Simulation summary

Crystal & Space group & Method & Result \\
\hline
orthorhombic Ta-Mo compound Ta$_{3}$Mo & Cmcm & MACE-MPA-0 (machine-learned potential) & volume of the conventional unit cell (Z = 4) 280.5 Å³ \\
orthorhombic Pd-Co compound PdCo$_{7}$ & Fmmm & vdW-DF-cx & volume of the conventional unit cell 355.0 Å³; number of formula units Z 4 \\
trigonal In$_{2}$AlAsSb$_{2}$ & P3m1 & PET-MAD-S 1.6+D3(BJ) (machine-learned potential) & volume of the conventional unit cell (Z = 1) 181.9 Å³ \\
tetragonal barium chromium iodide (BaCrI$_{4}$) & I4$_{1}$md & DFT-PBE & volume of the conventional unit cell (Z = 4) 1122 Å³ \\
trigonal ordered Ga$_{0.5}$Al$_{0.5}$As$_{0.5}$Sb$_{0.5}$ & P3m1 & PET-OMAD-S (machine-learned potential) & volume of the conventional unit cell 102.4 Å³; number of atoms in the cell 4 \\
monoclinic strontium gallium sulfide (SrGaS$_{3}$) & C2 & DFT-r2SCAN & volume of the conventional unit cell (Z = 32) 3827 Å³ \\
tetragonal niobium oxide (Nb$_{5}$O$_{2}$) & I4/mmm & rVV10 & volume of the conventional unit cell (14 atoms) 202.9 Å³; volume per atom 14.49 Å³ \\
tetragonal indium titanium oxide (InTi$_{15}$O$_{32}$) & P-4m2 & r2SCANh & volume of the conventional unit cell (48 atoms) 553.4 Å³; volume per atom 11.53 Å³ \\
Rb2NaRhF6 & Fm-3m & optB88-vdW & volume of the conventional unit cell 618.7 Å³; number of atoms in the cell 40 \\
monoclinic zirconium titanium silicide (ZrTiSi$_{2}$) & P2$_{1}$/m & MACE-MPA-0 (machine-learned potential) & volume of the conventional unit cell 130.6 Å³; number of formula units Z 2 \\
orthorhombic ordered Mg$_{0.375}$Zn$_{0.625}$O & Pmn2$_{1}$ & DFT-HSE06 & volume of the conventional unit cell (32 atoms) 384.0 Å³ \\
CuInSeS & I212121 & DFT-HSE06 & volume of the conventional unit cell (Z = 4) 370.4 Å³ \\
Ru2Al3 & I4/mmm & DFT-r2SCAN & volume of the conventional unit cell (Z = 2) 135.2 Å³ \\
trigonal Ir-Co-Ni compound IrCo$_{5}$Ni$_{4}$ & P3m1 & SevenNet-0 (machine-learned potential) & volume of the conventional unit cell 114.5 Å³; number of atoms in the cell 10 \\
PdGa & P213 & rVV10 & volume of the conventional unit cell (Z = 4) 125.5 Å³ \\
tetragonal Mg-Pt-Ga compound MgPtGa & I4mm & DFT-r2SCAN & volume of the conventional unit cell 94.37 Å³; number of atoms in the cell 6 \\
rhombohedral LaScSb$_{2}$O$_{6}$ & R3m & DFT-PBE & volume of the conventional unit cell (hexagonal axes, Z = 3) 552.6 Å³ \\
trigonal manganese silver germanide (Mn$_{5}$AgGe$_{4}$) & P31m & DFT-r2SCAN & volume of the conventional unit cell (80 atoms) 1210 Å³ \\
tetragonal ordered InSb$_{0.5}$P$_{0.5}$ & P-4m2 & DFT (LDA) & volume of the conventional unit cell (4 atoms) 116.4 Å³; volume per atom 29.11 Å³ \\
hexagonal Sc-Hf compound ScHf$_{3}$ & P6$_{3}$/mmc & PET-OMAD-S (machine-learned potential) & volume of the conventional unit cell (8 atoms) 174.6 Å³ \\
triclinic barium erbium manganese oxide (BaErMn$_{4}$O$_{7}$) & P1 & PBE+U & volume of the conventional unit cell (13 atoms) 190.1 Å³; volume per atom 14.62 Å³ \\
tetragonal magnesium zinc telluride (MgZn$_{2}$Te$_{3}$) & I-4m2 & PBE+D3 & volume of the conventional unit cell 365.7 Å³; number of formula units Z 2 \\
orthorhombic Zr-Rh-Al compound ZrRh$_{6}$Al$_{5}$ & Cmmm & DFT-r2SCAN & volume of the conventional unit cell (24 atoms) 336.7 Å³; volume per atom 14.03 Å³ \\
monoclinic ordered ZnS$_{0.75}$Se$_{0.25}$ & Pm & Stillinger-Weber (force field) & volume of the conventional unit cell 330.4 Å³; number of atoms in the cell 16 \\